Calculated properties

PtNi₂Ag₃O₆ (platinum nickel silver oxide) (C2/m, No. 12); r2SCAN; volume of the conventional unit cell: 292.1 Å³; number of atoms in the cell: 24; volume per atom: 12.17 Å³